{"compound": "Ga₂NP", "space_group": "No. 166", "method": "rev-vdW-DF2", "volume of the unit cell (hexagonal axes) [Å³]": 161.8, "number of formula units Z": 3}
{"compound": "Sn₃AlBa", "space_group": "No. 8", "method": "r²SCAN", "unit-cell volume (Z = 4) [Å³]": 626.6}
{"compound": "fcc titanium", "method": "LDA", "cell volume [Å³]": 64.02, "number of atoms in the cell": 4}
{"compound": "Co₅Mn₂Sb", "space_group": "No. 141", "method": "r²SCAN", "unit-cell volume [Å³]": 402.9, "number of atoms in the cell": 32}